Simulation summary

| Compound | Space group | Functional | Remark | Net magnetic moment per formula unit [μB] |
|---|---|---|---|---|
| B2 PdMn | - | MS2 | not the ground state | 4.54 |
| tantalum pentaiodide | P-1 | rev-vdW-DF2 | - | 0.00 |
| nickel tetrafluoride | C2/m | DFT (r2SCAN) | - | 2.0 |
| chromium gallium carbide | P6$_3$/mmc | revPBE | in its own antiferromagnetic order | 0.00 |
| Ba1 Fe4 O7 Yb1 | I-4 | hybrid DFT (HSE06) | 4f moments left out; another spin order may be lower | 18.00 |
| Lu2 S5 Ti1 | C2/m | rev-vdW-DF2 | - | 0.00 |
| tsumoite (bismuth monotelluride) | - | r²SCAN+D4 | - | 0.00 |
| Cr1 H2 Sc1 | Pmmm | DFT-PBE | another spin order may be lower | 2.15 |